Computed values

Formula	Symmetry	System	Theory	Remark	Result
YbCoIn₅	P4/mmm	-	r2SCAN	-	absorptive part of the interband relative permittivity at 3 eV 16; absorptive part of the interband relative permittivity at 5 eV 5.9
ordered Sn₀.₅Ge₁.₅Pb₃	I4̄m2	(001) biaxial strain, ε = -3%	r2SCAN	-	lattice parameter a 4.458 Å; cell length c 34.59 Å; calculated density 7.631 g/cm³; average nearest-neighbour interatomic distance 2.781 Å; minimum first-shell distance around Sn 2.882 Å; longest Sn–neighbour distance in the first coordination sphere 2.882 Å
CoSn2 on SiGe(110)	-	-	r2SCAN	-	areal energy density of the interface 0.80 J/m2
LuAlO3	Pnma	-	HSE06	-	calculated smallest valence-to-conduction band separation at the same k-point 7.76 eV
NaYP₂S₆	P1̄	point defect V_S⁰ (site 3 of 6), relative to the pure elements, supercell of 40 atoms	LDA	doubtful: it includes the strain energy of another functional's geometry	ΔE_f 1.73 eV
HgBF4	C2/m	-	r2SCAN + spin-orbit coupling	-	energy separation of the spin-split valence bands 0.00 meV; valence-band spin-splitting coefficient α 0.00 eV Å; conduction-band spin splitting 0.00 meV; spin-splitting strength α in the conduction band 0.00 eV Å
dicalcium ruthenate	Pbca	-	r2SCAN	-	energy above the ground-state hull 21 meV per atom; cohesive energy per atom 5.50 eV per atom; calculated density 4.56 g/cm³
Ti6Ga2C	Fm-3m	(110) surface, ending in Ti2Ga2C over 4 Ti	r2SCAN	-	vacuum work function 3.85 eV
LiLa3Ge3	C2/m	-	r2SCAN	-	calculated density 5.99 g/cm³; formation energy with respect to competing phases 42 meV per atom; cohesive energy per atom 4.43 eV per atom; density of states at the Fermi level 0.36 per eV per atom
CsRb2HgH5	I4/mcm	-	r2SCAN	-	minimum mercury–hydrogen bond distance d_min 1.80 Å; minimum rubidium–hydrogen bond distance d_min 2.98 Å; minimum cesium–hydrogen bond distance d_min 3.06 Å
LiBaLaBr₆	P3̄1c	-	r2SCAN+rVV10	-	m*_DOS (electrons) 45 m0; conduction band effective density of states N_c at 300 K 7.7e+21 cm^-3; energy distance from the lowest conduction band to the next 0.00 eV; hole effective mass 5.5 m0; density-of-states mass m_d* for holes 12 m0; effective density of states for holes at T = 300 K 1e+21 cm^-3
dinickel germanide	Pmmn	-	r2SCAN	-	average Bader volume of Ni 11.1 Å³; average Bader volume of Ge 13.1 Å³
dicobalt silicide	Pnma	-	HSEsol	in its own antiferromagnetic order	total magnetic moment per atom 0.00 μB/atom
Yb₈Si₁₁	Imm2	(0 1 1)-oriented surface, terminated by Yb over Si and, on the other side, terminated by YbSi over Si	r2SCAN	-	mean E_surf 1.10 J/m2; mean direction-averaged surface stress (tensile positive) 0.7 N/m
Ga4P3N	Amm2	-	r2SCAN+rVV10	-	mean atomic volume 17.7 Å³ per atom
Ti₅V₅Si₆	Amm2	-	r2SCAN	-	partial DOS of Ti 3d states at E_F per eV and Ti atom 0.78; partial DOS of V 3d states at E_F per eV and V atom 0.91; partial DOS of Si 3p states at E_F per eV and Si atom 0.053